Within r2SCAN+rVV10, CaLa2Se3 (Immm) is found to have an ε2 at 0.5 eV excluding the intraband (Drude) term of 16, an ε2 at 0.75 eV excluding the intraband (Drude) term of 15, an ε2 at 1 eV excluding the intraband (Drude) term of 4.0, an ε2 at 1.25 eV excluding the intraband (Drude) term of 2.0, an ε2 at 1.5 eV excluding the intraband (Drude) term of 1.6 and an ε2 at 2 eV excluding the intraband (Drude) term of 2.8.